[hybrid DFT (HSE06)] SrPd2SnP (I4mm): DOS within ~0.2 eV of E_F = 0.304 states/eV per atom
[DFT (r2SCAN)] Gd2InGe2 (P4/mbm): worst-axis ρ_0λ = 23.8 ×10⁻¹⁶ Ω m²
[DFT (r2SCAN)] La2CoRuO8 (P-1), 99Ru Mössbauer spectrum: δ_IS (Ru, rel. to Ru metal) = 0.45 mm/s, eQV_zz(Ru) = 0.86 mm/s, V_zz at the Ru nucleus = 11.1 ×10²¹ V/m², EFG asymmetry (Ru) = 0.40
[DFT (r2SCAN)] Li2La2Si3 (Cmcm): partial DOS of La 5d states at E_F per eV and La atom = 0.23, partial DOS of La 4f states at E_F per eV and La atom = 0.043, partial DOS of Si 3p states at E_F per eV and Si atom = 0.11
[DFT (r2SCAN)] TiSn2 (Fddd): bulk modulus K = 91 GPa
[DFT (r2SCAN)] Pb3Sn2Se5 (Immm): lowest optical phonon frequency at Γ (imaginary shown as negative) = -56.49 cm^-1
[DD-RSH-CAM] MgHf2O5 (Cmcm), Mg on Hf's site: (0/-2) level relative to the valence band maximum = 3.24 eV, (0/-2) level's depth below the conduction band minimum = 4.82 eV
[DFT (r2SCAN)] ordered Sr0.25Ca0.75Pt2 (R3m): nearest-neighbour Pt–Pt distance = 2.70 Å, shortest Ca–Pt distance = 3.14 Å, shortest Sr–Pt distance = 3.19 Å